Calculated properties

formula, space group, case, theory, calculated band gap with spin-orbit coupling [eV]
pre-perovskite TiPbO3, "I4/m, #87", "temperature: 300, bands: hse06, carriers: holes, doping: 19", derived from HSE06 and from r2SCAN's bands fitted to HSE06's (with spin-orbit coupling), 3.55